According to r2SCAN, ZnMnCrS4 [Imma] (at 300 K) (remark: metallic, and in good metals electrons carry most of the heat; the lattice part leaves out scattering by electrons, so may be too high) has a lattice thermal conductivity of 9.7 W/(m K), an isotopically pure lattice thermal conductivity of 9.7 W/(m K), a lattice thermal conductivity in 100 nm grains of 4.7 W/(m K), a lattice thermal diffusivity of 4.7 mm²/s, an isochoric heat capacity of 2.05 MJ/(m³ K) and a heat capacity weighted anharmonic linewidth percent of frequency of 1.5.